Computed values

crystal	method	valence band offset ΔEv (positive if lower in NaLuS₂) [eV]
Cmc21 Bi2SiO5(100) on R-3m NaLuS2(10-14)	r2SCAN+rVV10 with HSE06 band edges	-1.42